Computed values

At the r2SCAN+rVV10 level, Hg3S2Te [I4/mmm] shows a conventional cell volume (12 atoms) of 279.3 Å³.

According to r2SCAN+U, Ge3MoO6 [P312] has a cell volume of 275.2 Å³ and a number of atoms in the cell of 20.

According to PET-MAD-S 1.6 (machine-learned potential), CdHgS2 [P3m1] has a cell volume V of 103.1 Å³ and a number of formula units Z of 1.

According to DFT (r2SCAN), hexagonal-diamond Ge [P63/mmc] has a unit-cell volume (4 atoms) of 91.51 Å³.

According to DFT (r2SCAN), NbS [P-6m2] has a cell volume (Z = 3) of 93.60 Å³.

According to MACE-MPA-0 (machine-learned potential), Hf5N5O2 [C2/m] has a unit-cell volume (24 atoms) of 278.9 Å³.

According to DFT (r2SCAN), MgPd14Sn [P4/mmm] has a volume of the conventional unit cell of 243.7 Å³, a number of formula units Z of 1 and a volume per atom of 15.23 Å³.

At the PET-OMAD-S+D3(BJ) (machine-learned potential) level, CaPS3 [R-3] shows a conventional cell volume (hexagonal axes, Z = 6) of 641.4 Å³ and a volume per atom of 21.38 Å³.

At the r2SCAN+rVV10 level, PdZr2Se2S4 [P-3m1] shows a volume of the conventional unit cell of 202.6 Å³, a number of atoms in the cell of 9 and a volume per atom of 22.51 Å³.

At the DFT-PBEsol level, AgTiCo6C2 [P4/mmm] shows a conventional cell volume of 104.6 Å³ and a number of formula units Z of 1.

According to PET-OMat-S (machine-learned potential), Cr2TiW2N5 [P3m1] has a conventional cell volume of 95.41 Å³ and a number of formula units Z of 1.

According to hybrid DFT (HSE06), SrAg2Ga [R-3m] has a volume of the unit cell (hexagonal axes, 12 atoms) of 300.8 Å³.